Computed values

Crystal & Symmetry & Method & Result & experimental value \\
\hline
C13H12Cl2FeN3O3 & P-1 & r2SCAN+rVV10 & energy above the hull (EAH) 240 meV/atom; cohesion energy 4.97 eV atom⁻¹; density 1.78 g cm⁻³ & - \\
FrSc$_{5}$Te$_{8}$ & C2/m & r2SCAN+rVV10 & energy above the hull (EAH) 0.0 meV/atom; density 5.47 g cm⁻³; SOC-corrected formation energy -1.475 eV atom⁻¹ & - \\
BiNiO$_{3}$ & P2$_{1}$/m & r2SCAN+U & energy above the hull (EAH) 33 meV/atom; density 9.06 g cm⁻³; SOC-corrected formation energy -1.086 eV atom⁻¹ & - \\
C$_{14}$H$_{20}$N$_{2}$O$_{2}$S & P$\bar{1}$ & r2SCAN+rVV10 & energy above the hull (EAH) 253 meV/atom; cohesion energy 4.52 eV atom⁻¹; density 1.31 g cm⁻³ & - \\
MnSnGe2Br8 & P-1 & r2SCAN+U+rVV10 & energy above the hull (EAH) 50 meV/atom; density 4.33 g cm⁻³; SOC-corrected formation energy -0.749 eV atom⁻¹ & - \\
Y$_{3}$SeBr$_{4}$Cl$_{3}$ & P3m1 & r2SCAN+rVV10 & energy above the hull (EAH) 45 meV/atom; cohesion energy 4.63 eV atom⁻¹; density 3.66 g cm⁻³ & - \\
Ba$_{5}$As$_{4}$ & Cmce & r2SCAN+rVV10 & energy above the hull (EAH) 0.0 meV/atom; cohesion energy 3.97 eV atom⁻¹; density 5.28 g cm⁻³ & - \\
AcMg$_{2}$VN$_{4}$ & Pmn2$_{1}$ & r²SCAN & energy above the hull (EAH) 0.0 meV/atom; cohesion energy 5.08 eV atom⁻¹; density 5.50 g cm⁻³; SOC-corrected formation energy -1.232 eV atom⁻¹ & - \\
NaBa3Eu3Si6O20 & Ama2 & r²SCAN & energy above the hull (EAH) 0.0 meV/atom; cohesion energy 6.16 eV atom⁻¹; density 4.65 g cm⁻³ & - \\
Ra$_{3}$SrPo$_{4}$ & Cmmm & r2SCAN+rVV10 & energy above the hull (EAH) 19 meV/atom; cohesion energy 3.83 eV atom⁻¹; density 7.06 g cm⁻³; SOC-corrected formation energy -1.645 eV atom⁻¹ & - \\
Al$_{2}$Se$_{5}$ & C2/m & r2SCAN+rVV10 & energy above the hull (EAH) 36 meV/atom; cohesion energy 3.68 eV atom⁻¹; density 4.27 g cm⁻³ & - \\
PbPuV2O8 & C2/m & r²SCAN & energy above the hull (EAH) 27 meV/atom; cohesion energy 5.77 eV atom⁻¹; density 5.77 g cm⁻³; SOC-corrected formation energy -2.581 eV atom⁻¹ & - \\
TlSeO$_{4}$ & R$\bar{3}$ & r²SCAN & energy above the hull (EAH) 0.0 meV/atom; cohesion energy 3.44 eV atom⁻¹; density 6.00 g cm⁻³; SOC-corrected formation energy -0.748 eV atom⁻¹ & - \\
cubic Rb$_{2}$TiF$_{6}$ & Fm$\bar{3}$m & r²SCAN & energy above the hull (EAH) 19 meV/atom; cohesion energy 4.79 eV atom⁻¹; density 3.51 g cm⁻³ & Rb2TiF6 (P-3m1): density = 3.6 g/cm³ \\
Ba2CoCl6 & P21/c & r2SCAN+U+rVV10 & energy above the hull (EAH) 8 meV/atom; density 3.89 g cm⁻³ & - \\
VIrSn & F-43m & r²SCAN & energy above the hull (EAH) 40 meV/atom; cohesion energy 5.42 eV atom⁻¹; density 10.85 g cm⁻³; SOC-corrected formation energy -0.392 eV atom⁻¹ & - \\